First-principles data

r²SCAN+rVV10 run on Hg2P2O7·2H2O (P-1) finished: bulk modulus = 48 GPa